DFT results

## HoRh<sub>2</sub>Si<sub>2</sub> (I4/mmm, No. 139), (1 0 3) surface plane, top layer Rh, then Si
r2SCAN meta-GGA results
direction-averaged surface stress (tensile positive): 0.2 N/m

## Ca2RhPtZn (Imm2), (110) surface, ending in half a plane of Zn over Ca
r2SCAN meta-GGA results
direction-averaged surface stress (tensile positive): 1.7 N/m

## CoSn(BO<sub>3</sub>)<sub>2</sub> (R-3, No. 148), (01-12) surface plane, top layer half a plane of B<sub>2</sub>O<sub>2</sub>, then 2 O
r2SCAN+U results
direction-averaged surface stress (tensile positive): 1.3 N/m

## FeCo2B (Pnma), (110) surface, ending in CoB over FeCo
r2SCAN meta-GGA results
direction-averaged surface stress (tensile positive): 2.4 N/m

## Y2Co (C2/m), (10-1) surface, ending in Y over Y and Co
r2SCAN meta-GGA results
direction-averaged surface stress (tensile positive): 0.4 N/m

## ThSb (Fm-3m), (110) surface, ending in ThSb over ThSb
r2SCAN+rVV10 results
direction-averaged surface stress (tensile positive): 1.2 N/m

## CaP<sub>4</sub> (P2<sub>1</sub>/c, No. 14), (1 0 0) surface plane, top layer half a plane of Ca, then P
r2SCAN meta-GGA results
direction-averaged surface stress (tensile positive): -0.8 N/m

## HgCd<sub>3</sub>Te<sub>4</sub> (I-42m, No. 121), (0 0 1) surface plane, top layer half a plane of Cd, then 2 Te
r2SCAN+rVV10 results
direction-averaged surface stress (tensile positive): 0.2 N/m

## TbPtIn (P-62m, No. 189), (10-10) surface plane, top layer Tb, then Pt
r2SCAN meta-GGA results
direction-averaged surface stress (tensile positive): 1.0 N/m

## SrPd<sub>2</sub>Si<sub>2</sub> (I4/mmm, No. 139), (1 0 3) surface plane, top layer Pd, then Si
r2SCAN meta-GGA results
direction-averaged surface stress (tensile positive): 0.3 N/m

## UGeS (P4/nmm, No. 129), (1 0 1) surface plane, top layer S, then Ge
r2SCAN meta-GGA results
direction-averaged surface stress (tensile positive): 0.6 N/m

## CaLaBi6 (P4/mmm), (112) surface, ending in CaLaBi6 over CaLaBi6
r2SCAN+rVV10 results
direction-averaged surface stress (tensile positive): 1.1 N/m